When γ-Mg2GeO4 is calculated with DFT-PBEsol, the theoretical band gap is 3.24 eV. Experiment gives Mg2GeO4 (spinel, Fd-3m) an optical gap of 5.1 eV (film, spectroscopic ellipsometry).
When Cl5 F4 Pu4 (I4/m) is calculated with r2SCAN+U, the net magnetization is 1.77 Bohr magnetons per atom.
We ran r2SCAN+U on Ni2 O5 W1 (P-1) and found that its theoretical band gap is 2.79 eV.
We ran DFT-PBEsol on C1 Ge4 La4 N1 Sc4 (Cmmm) and found that its N(E) within ~0.4 eV of E_F is 0.497 states/eV per atom.
We ran hybrid DFT (HSE06) on the (010) surface of Ga4N2PAs (Cm) (5.3 Å film) and found that its conduction band minimum below the vacuum level is 4.11 eV.
When Sc2 Si2 Zn1 (P4/mbm) is calculated with DFT (r2SCAN), the wavelength at the reflectance minimum is 570 nm and the reflectivity at the dip is 46 %.
When CuGeSe3 (P21/m) is calculated with r2SCAN+rVV10, the absorptive part of the interband relative permittivity at 0.5 eV is 0.00, the absorptive part of the interband relative permittivity at 0.75 eV is 0.00, the absorptive part of the interband relative permittivity at 1 eV is 0.94, the absorptive part of the interband relative permittivity at 1.25 eV is 4.2, the absorptive part of the interband relative permittivity at 1.5 eV is 7.2 and the absorptive part of the interband relative permittivity at 2 eV is 7.5.
When Br6 In1 Pu2 (P-31m) is calculated with r2SCAN+U, the magnitude of m_s(Pu) with SOC is 5.04 μB and the total m_s (with SOC) is 10.72 μB per formula unit.
We ran r2SCAN+rVV10 on MnTiS4 (P2/m) and found that its antiferromagnetic ordering temperature is 63 K, its MFA critical temperature T_c is 123 K, its Weiss constant θ is 8.4 K, its bandwidth of spin-wave excitations is 43 meV, its largest spin-wave velocity is 8.4 km/s and its lowest magnon velocity is 2.3 km/s.
When C14H12ClIN2O3 (P-1) is calculated with r2SCAN+rVV10, the H–N nearest-neighbor distance is 1.03 Å, the H–O nearest-neighbor distance is 1.04 Å, the C–H nearest-neighbor distance is 1.08 Å, the C–O nearest-neighbor distance is 1.22 Å, the C–N nearest-neighbor distance is 1.33 Å and the d_NN(C–C) is 1.38 Å.
When electron transport in Mg1 O3 Zn2 (Cc) is calculated with HSE06 + spin-orbit coupling, the maximum S²σ/τ at 300 K is 2.3 ×10¹⁰ W/(m K² s), the maximum S²σ/τ at 600 K is 6.2 ×10¹⁰ W/(m K² s) and the maximum S²σ/τ at 900 K is 11 ×10¹⁰ W/(m K² s).
We ran r2SCAN+rVV10 on Pt1 Se2 (Pbca) and found that its CBM effective mass is 0.54 m0.
We ran DFT (r2SCAN) on Cl2 O5 Sr3 W1 (Cmcm) and found that its energy above hull (E_hull) is 0.0 meV per atom, its atomisation energy per atom is 5.69 eV/atom, its calculated density is 4.88 g/cc and its ΔE_f with SOC is -2.947 eV/atom.
We ran rVV10 on ZrP2O6F2 (P-3m1) (+3% biaxial strain in the (0001) plane) (remark: without LO-TO splitting) and found that its maximum zone-center phonon frequency (no LO-TO splitting) is 1056 cm^-1.
When NiAs-type TiSb is calculated with DFT (r2SCAN), the hyperbolic bandwidth is 0.00 eV, the CIE 1976 a,b chroma is 2, the lightness index L* is 74, the a* (+ red, − green) is -2, the CIE b* is 1 and the minimum plasma frequency over polarization directions is 1.68 eV.
When Rb3Tb2YO6 (C2/m) is calculated with DFT (r2SCAN) (remark: 4f levels left out), the energy above hull (E_hull) is 0.0 meV per atom and the calculated density is 6.10 g/cc.